First-principles data

| Formula | Symmetry | Functional | Remark | M_tot per f.u. [μB] |
|---|---|---|---|---|
| scheelite-type LiBiMo₂O₈ | I4̄, No. 82 | r²SCAN+rVV10 | - | 0.00 |
| KZn₂Sb₂ | I4/mmm, No. 139 | r²SCAN+rVV10 | - | 0.00 |
| TbNi₂H₆ | P4/mmm, No. 123 | r2SCAN | 4f moments left out | 0.00 |
| Ba₃Y₂WO₉ | Immm, No. 71 | r2SCAN | - | 0.00 |
| Fe₂Si | P3̄m1, No. 164 | r2SCAN | doubtful; other calculations of this phase find no net moment | 2.01 |
| CoPd | P6̄m2, No. 187 | optB88-vdW | - | 2.12 |
| PtSnSe | P2₁3, No. 198 | r2SCAN | - | 0.00 |
| TbScCl₆ | P4₂nm, No. 102 | r²SCAN+rVV10 | 4f moments left out | 0.00 |
| ZnNiMnO₄ | P4₁22, No. 91 | r²SCAN+U | - | 1.00 |
| Fe₃Co₈Ga | Immm, No. 71 | PBE | - | 21.14 |
| Mn₂OsN | P6̄m2, No. 187 | r2SCAN | - | 0.00 |
| MoAlSi | I4mm, No. 107 | r2SCAN | - | 0.00 |